Pnma YScO3(100) on Im-3m W(110) was studied in r2SCAN+rVV10 (remark: carriers leaked into the film; an idealized interface; this method failed its lab check), where its clamped-ion interfacial 1/C equals -1.8 m²/F and its clamped-ion EOT penalty equals -0.6 Å.